the relaxation of a second structure type (r2SCAN) predicts that half-Heusler ZrPdGe has a calculated functional's gap in the ZrBeSi-type form of 0.00 eV.